Computed values

Q: What does r²SCAN+rVV10 give for melt-quenched amorphous Si₀.₈₈Zr₀.₁₂OxNy (N/(N+O) = 0.78) (remark: a learned potential made the glass; this method failed its lab check; its conductivities tend to be low)?
A: The κAF(100 K) is 0.438 W/m·K, the κAF(150 K) is 0.697 W/m·K, the κAF(200 K) is 0.897 W/m·K, the κAF(250 K) is 1.05 W/m·K, the κAF(400 K) is 1.32 W/m·K and the κAF(500 K) is 1.41 W/m·K.

Q: What does r²SCAN+rVV10 give for melt-quenched amorphous Al₀.₄₄Ta₀.₃₉Hf₀.₁₇O₁.₉₇₅ (remark: a learned potential made the glass; this method failed its lab check; its conductivities tend to be low)?
A: The κAF(100 K) is 0.351 W/m·K, the κAF(150 K) is 0.503 W/m·K, the κAF(200 K) is 0.621 W/m·K, the κAF(250 K) is 0.712 W/m·K, the κAF(400 K) is 0.869 W/m·K and the κAF(500 K) is 0.922 W/m·K.

Q: What does r²SCAN+rVV10 give for melt-quenched amorphous Ta₀.₇₅La₀.₁₉Zn₀.₀₆O₂.₂₂ (remark: a learned potential made the glass; this method failed its lab check; its conductivities tend to be low)?
A: The κAF(100 K) is 0.353 W/m·K, the κAF(150 K) is 0.467 W/m·K, the κAF(200 K) is 0.551 W/m·K, the κAF(250 K) is 0.612 W/m·K, the κAF(400 K) is 0.717 W/m·K and the κAF(500 K) is 0.751 W/m·K.

Task: estimate the r²SCAN+rVV10 result for melt-quenched amorphous Si₀.₆Mg₀.₄OxNy (N/(N+O) = 0.46) (remark: a learned potential made the glass; this method failed its lab check; its conductivities tend to be low).
Answer: κAF(100 K) 0.496 W/m·K, κAF(150 K) 0.756 W/m·K, κAF(200 K) 0.943 W/m·K, κAF(250 K) 1.08 W/m·K, κAF(400 K) 1.31 W/m·K and κAF(500 K) 1.39 W/m·K

Q: What does r²SCAN+rVV10 give for amorphous Si86Sr8Al6 oxide (remark: a learned potential made the glass; the cells have voids; this method failed its lab check; its conductivities tend to be low)?
A: The κAF(100 K) is 0.450 W/m·K, the κAF(150 K) is 0.626 W/m·K, the κAF(200 K) is 0.749 W/m·K, the κAF(250 K) is 0.839 W/m·K, the κAF(400 K) is 1.00 W/m·K and the κAF(500 K) is 1.06 W/m·K.